First-principles data

* CdGa₄Sb₄Se (Cm, No. 8), temperature: 300: r2SCAN meta-GGA lattice thermal conductivity along the most conductive direction at 300 K (BTE, r2SCAN) 10.80 W/mK, r2SCAN-BTE orientationally averaged lattice thermal conductivity at 300 K in the isotopically pure limit 9.40 W/mK, four-phonon contribution to the total scattering rate of heat-carrying phonons at 300 K (BTE, r2SCAN) 16.0 %, cutoff MFP giving half of the total lattice thermal conductivity at 300 K by the BTE with the r2SCAN meta-GGA 245.5 nm, BTE-calculated LTC along the a axis at 300 K using r2SCAN 8.66 W/mK, lattice contribution to the thermal conductivity along b at 300 K (Boltzmann transport, r2SCAN meta-GGA) 10.80 W/mK